Computed values

Crystal & Space group & Theory & Result \\
\hline
monoclinic PtTi2Te4 & C2/m, No. 12 & r²SCAN+rVV10 & cell volume (Z = 2) 333.1 Å³; volume per atom 23.79 Å³ \\
orthorhombic HfZrSiGe & Pmm2, No. 25 & PET-OMat-S (machine-learned potential) & cell volume 148.7 Å³; number of formula units Z 2 \\